First-principles data

CsLiRuF6 (P312) by DFT (r2SCAN) -> absolute energy difference between the majority- and minority-spin VBMs 0.76 eV
NaSr4F10 (C2/m) by DFT (r2SCAN) -> absolute energy difference between the majority- and minority-spin VBMs 0.02 eV